Formula & Space group & System & Theory & Result \\
\hline
Sc$_{8}$O$_{7}$ & Fm$\bar{3}$m & spin-orbit: if heavy & r2SCAN with the coupling to phonons & r2SCAN electronic specific heat coefficient γ, including any spin-orbit correction 67.21 mJ/(mol K²) \\
ZrNbC$_{2}$ & R$\bar{3}$m & spin-orbit: if heavy & r2SCAN with the coupling to phonons & r2SCAN electronic specific heat coefficient γ, including any spin-orbit correction 4.66 mJ/(mol K²) \\
Mo2GaB & P63/mmc & spin-orbit: if heavy & r2SCAN with the coupling to phonons & r2SCAN electronic specific heat coefficient γ, including any spin-orbit correction 6.38 mJ/(mol K²) \\
ZrGeSi & Cmcm & spin-orbit: if heavy & r2SCAN with the coupling to phonons & r2SCAN electronic specific heat coefficient γ, including any spin-orbit correction 1.64 mJ/(mol K²) \\
Sc5SeS4 & R-3m & - & r2SCAN with the coupling to phonons & r2SCAN electronic specific heat coefficient γ, including any spin-orbit correction 25.09 mJ/(mol K²) \\
ZrMoGe & Pnma & - & r2SCAN with the coupling to phonons & r2SCAN electronic specific heat coefficient γ, including any spin-orbit correction 3.67 mJ/(mol K²) \\
Zr4Cd2O & C2/m & - & r2SCAN with the coupling to phonons & r2SCAN electronic specific heat coefficient γ, including any spin-orbit correction 20.32 mJ/(mol K²) \\
TiAl9 & Cmmm & spin-orbit: if heavy & r2SCAN with the coupling to phonons & r2SCAN electronic specific heat coefficient γ, including any spin-orbit correction 13.10 mJ/(mol K²) \\
Mg2CdB2 & R-3m & spin-orbit: if heavy & r2SCAN with the coupling to phonons & r2SCAN electronic specific heat coefficient γ, including any spin-orbit correction 3.07 mJ/(mol K²) \\
LaMg3Ir & P21/m & - & Eliashberg theory (on r2SCAN's linear response, with PBEsol's spin-orbit correction) & r2SCAN electronic specific heat coefficient γ, including any spin-orbit correction 8.02 mJ/(mol K²); T$_{c}$ (anisotropic Eliashberg, r2SCAN, any SOC correction included) 0.4 K; λ$_{e}$-ph 0.43; superconducting critical temperature T$_{c}$ from the isotropic Eliashberg equations 0.3 K; defect-free London length λ$_{L}$ calculated with r2SCAN, including the spin-orbit correction if any 87 nm; clean-limit coherence length (r2SCAN, with any SOC correction) 1181 nm \\
Sc$_{2}$W$_{2}$C$_{3}$ & C2/m & - & Eliashberg theory (on r2SCAN's linear response, with PBEsol's spin-orbit correction) & r2SCAN electronic specific heat coefficient γ, including any spin-orbit correction 5.96 mJ/(mol K²); T$_{c}$ (anisotropic Eliashberg, r2SCAN, any SOC correction included) 0.0 K; λ$_{e}$-ph 0.33; superconducting critical temperature T$_{c}$ from the isotropic Eliashberg equations 0.0 K; product λ⟨ω²⟩ of EPC constant and mean square phonon frequency in r2SCAN, with any SOC correction 639 meV²; α²F-weighted log-average phonon energy from r2SCAN, including any correction for SOC 27.0 meV \\
TcRh & Pmma & spin-orbit: if heavy & r2SCAN with the coupling to phonons & r2SCAN electronic specific heat coefficient γ, including any spin-orbit correction 3.89 mJ/(mol K²) \\
NaCu$_{2}$Te$_{2}$ & P$\bar{3}$m1 & - & Eliashberg theory (on r2SCAN's linear response, with PBEsol's spin-orbit correction) & r2SCAN electronic specific heat coefficient γ, including any spin-orbit correction 9.16 mJ/(mol K²); T$_{c}$ (anisotropic Eliashberg, r2SCAN, any SOC correction included) 0.0 K; λ$_{e}$-ph 0.321; isotropic Eliashberg T$_{c}$ (r2SCAN, SOC-corrected where applicable) 0.0 K; product λ⟨ω²⟩ of EPC constant and mean square phonon frequency in r2SCAN, with any SOC correction 45 meV²; logarithmically averaged phonon energy ħω_log 8.2 meV \\
NiCuSi4 & P4/mmm & spin-orbit: if heavy & r2SCAN with the coupling to phonons & r2SCAN electronic specific heat coefficient γ, including any spin-orbit correction 7.69 mJ/(mol K²) \\
Zr$_{2}$Nb$_{3}$MoB$_{12}$ & P6/mmm & spin-orbit: if heavy & r2SCAN with the coupling to phonons & r2SCAN electronic specific heat coefficient γ, including any spin-orbit correction 23.26 mJ/(mol K²) \\
LiAgGe & P6$_{3}$/mmc & spin-orbit: if heavy & r2SCAN with the coupling to phonons & r2SCAN electronic specific heat coefficient γ, including any spin-orbit correction 3.92 mJ/(mol K²) \\
GaV$_{4}$N$_{3}$ & P6$_{3}$/mmc & spin-orbit: if heavy & r2SCAN with the coupling to phonons & r2SCAN electronic specific heat coefficient γ, including any spin-orbit correction 17.83 mJ/(mol K²) \\
Y3C & Immm & - & r2SCAN with the coupling to phonons & r2SCAN electronic specific heat coefficient γ, including any spin-orbit correction 21.10 mJ/(mol K²) \\
Zr8Tc & R-3 & spin-orbit: if heavy & r2SCAN with the coupling to phonons & r2SCAN electronic specific heat coefficient γ, including any spin-orbit correction 67.90 mJ/(mol K²) \\